Calculated properties

Calculations on rhombohedral HfTiC in R3m with DFT-PBE yield a bulk resistivity × MFP, basal plane of 11.31 10⁻¹⁶ Ω m² and a ρ0 × λ (∥ c) of 19.49 10⁻¹⁶ Ω m².

Calculations on rhombohedral Y₂C in R-3m (+4.5% (0001) biaxial strain, out-of-plane dimension fixed) with DFT-r2SCAN yield a bulk resistivity × MFP, basal plane of 21.80 10⁻¹⁶ Ω m², a ρ0 × λ (∥ c) of 101.6 10⁻¹⁶ Ω m², a strain energy of 54.48 meV atom⁻¹ and a ⟨σ∥⟩ (tension positive) of 7.697 GPa.

Calculations on tetragonal TiWN in I4₁md with DFT-r2SCAN yield a bulk resistivity × MFP, basal plane of 13.66 10⁻¹⁶ Ω m², a ρ0 × λ (∥ c) of 15.75 10⁻¹⁶ Ω m², a Hill-averaged Poisson ratio of 0.290, a longitudinal sound velocity vl (polycrystalline) of 6.325 km s⁻¹, an aggregate shear-wave velocity VS of 3.437 km s⁻¹ and a ΘD (elastic) of 500.2 K.

With DFT-r2SCAN, we obtain for hexagonal MoC₂ in P6/mmm (same cell size and shape as MoB₂) a bulk resistivity × MFP, basal plane of 3.283 10⁻¹⁶ Ω m² and a ρ0 × λ (∥ c) of 3.905 10⁻¹⁶ Ω m².

With DFT-PBEsol, we obtain for tetragonal Ti₂HfCN₂ in I4/mmm a bulk resistivity × MFP, basal plane of 8.608 10⁻¹⁶ Ω m², a ρ0 × λ (∥ c) of 7.996 10⁻¹⁶ Ω m², a Hill-averaged Poisson ratio of 0.211, a longitudinal sound velocity vl (polycrystalline) of 7.974 km s⁻¹, an aggregate shear-wave velocity VS of 4.826 km s⁻¹ and a ΘD (elastic) of 728.8 K.

With PBE+D4, we obtain for face-centered tetragonal In a bulk resistivity × MFP, basal plane of 6.833 10⁻¹⁶ Ω m² and a ρ0 × λ (∥ c) of 7.710 10⁻¹⁶ Ω m².

With DFT-r2SCAN, we obtain for face-centered cubic Ti (+1.6% (111) biaxial strain, out-of-plane dimension fixed) a bulk resistivity × MFP, basal plane of 6.144 10⁻¹⁶ Ω m², a ρ0 × λ (∥ c) of 6.349 10⁻¹⁶ Ω m², a strain energy of 7.338 meV atom⁻¹ and a ⟨σ∥⟩ (tension positive) of 4.035 GPa.

With DFT-PBEsol, we obtain for TiRhIrAl in P4mm (on the lattice of TiRhCoAl) a bulk resistivity × MFP, basal plane of 7.565 10⁻¹⁶ Ω m² and a ρ0 × λ (∥ c) of 33.15 10⁻¹⁶ Ω m².

Calculations on hcp Re (+2.4% (0001) biaxial strain, out-of-plane dimension fixed) with DFT-PBEsol yield a bulk resistivity × MFP, basal plane of 6.920 10⁻¹⁶ Ω m², a ρ0 × λ (∥ c) of 4.694 10⁻¹⁶ Ω m², a strain energy of 45.41 meV atom⁻¹ and a ⟨σ∥⟩ (tension positive) of 19.33 GPa.

With DFT-PBEsol, we obtain for tetragonal Ti₂NbCN₂ in I4mm a bulk resistivity × MFP, basal plane of 6.288 10⁻¹⁶ Ω m², a ρ0 × λ (∥ c) of 20.25 10⁻¹⁶ Ω m², a Hill-averaged Poisson ratio of 0.235, a longitudinal sound velocity vl (polycrystalline) of 9.305 km s⁻¹, an aggregate shear-wave velocity VS of 5.478 km s⁻¹ and a ΘD (elastic) of 840.5 K.

Calculations on RuAl in P-6m2 with DFT-r2SCAN yield a bulk resistivity × MFP, basal plane of 12.04 10⁻¹⁶ Ω m² and a ρ0 × λ (∥ c) of 4.848 10⁻¹⁶ Ω m².

Calculations on α-Pt₂Si (-1% (001) biaxial strain) with DFT-PBEsol yield a bulk resistivity × MFP, basal plane of 16.89 10⁻¹⁶ Ω m², a ρ0 × λ (∥ c) of 6.291 10⁻¹⁶ Ω m², a strain energy of 3.512 meV atom⁻¹ and a ⟨σ∥⟩ (tension positive) of -3.710 GPa.

Calculations on hexagonal Mo₃Ir in P-6m2 with DFT-PBEsol yield a bulk resistivity × MFP, basal plane of 6.199 10⁻¹⁶ Ω m² and a ρ0 × λ (∥ c) of 8.685 10⁻¹⁶ Ω m².

With BLYP, we obtain for B2 CoAl in Pm-3m (+2.25% (111) biaxial strain) a bulk resistivity × MFP, basal plane of 16.82 10⁻¹⁶ Ω m², a ρ0 × λ (∥ c) of 17.70 10⁻¹⁶ Ω m², a strain energy of 12.69 meV atom⁻¹ and a ⟨σ∥⟩ (tension positive) of 7.336 GPa.

Calculations on rhombohedral Hf₂CO in R-3m with DFT-r2SCAN yield a bulk resistivity × MFP, basal plane of 9.172 10⁻¹⁶ Ω m² and a ρ0 × λ (∥ c) of 31.62 10⁻¹⁶ Ω m².

With BLYP, we obtain for B1 ZrC (+2.25% (001) biaxial strain, out-of-plane dimension fixed) a bulk resistivity × MFP, basal plane of 33.72 10⁻¹⁶ Ω m², a ρ0 × λ (∥ c) of 36.22 10⁻¹⁶ Ω m², a strain energy of 20.10 meV atom⁻¹ and a ⟨σ∥⟩ (tension positive) of 10.07 GPa.

With DFT-r2SCAN, we obtain for tetragonal W₂RuCu in I4/mmm (same cell size and shape as Ta₂RuCu) a bulk resistivity × MFP, basal plane of 8.623 10⁻¹⁶ Ω m² and a ρ0 × λ (∥ c) of 10.04 10⁻¹⁶ Ω m².

Calculations on tetragonal TiWRuIr in P4mm with DFT-r2SCAN yield a bulk resistivity × MFP, basal plane of 7.484 10⁻¹⁶ Ω m² and a ρ0 × λ (∥ c) of 28.99 10⁻¹⁶ Ω m².

Calculations on trigonal Nb₂WCN₂ in P3m1 with DFT-PBEsol yield a bulk resistivity × MFP, basal plane of 29.57 10⁻¹⁶ Ω m², a ρ0 × λ (∥ c) of 91.58 10⁻¹⁶ Ω m², a Hill-averaged Poisson ratio of 0.228, a longitudinal sound velocity vl (polycrystalline) of 7.883 km s⁻¹, an aggregate shear-wave velocity VS of 4.680 km s⁻¹ and a ΘD (elastic) of 703.1 K.

Calculations on trigonal WMoBSi in P3m1 with DFT-PBEsol yield a bulk resistivity × MFP, basal plane of 9.740 10⁻¹⁶ Ω m² and a ρ0 × λ (∥ c) of 8.115 10⁻¹⁶ Ω m².

With DFT-r2SCAN, we obtain for tetragonal WSiC₂ in P-4m2 a bulk resistivity × MFP, basal plane of 7.161 10⁻¹⁶ Ω m² and a ρ0 × λ (∥ c) of 8.667 10⁻¹⁶ Ω m².

Calculations on α-Sc (under uniaxial strain of -1.5% in the [0001] direction) with DFT-r2SCAN yield a bulk resistivity × MFP, basal plane of 14.55 10⁻¹⁶ Ω m², a ρ0 × λ (∥ c) of 5.170 10⁻¹⁶ Ω m², a strain energy of 1.534 meV atom⁻¹ and an axial stress under uniaxial loading (tensile positive) of -1.353 GPa.

Calculations on trigonal AlNbCN in P3m1 with DFT-PBEsol yield a bulk resistivity × MFP, basal plane of 11.55 10⁻¹⁶ Ω m² and a ρ0 × λ (∥ c) of 16.95 10⁻¹⁶ Ω m².

With DFT-PBEsol, we obtain for cubic InTe in Fm-3m (-2% (111) biaxial strain) a bulk resistivity × MFP, basal plane of 11.85 10⁻¹⁶ Ω m², a ρ0 × λ (∥ c) of 10.85 10⁻¹⁶ Ω m² and a ⟨σ∥⟩ (tension positive) of -1.321 GPa.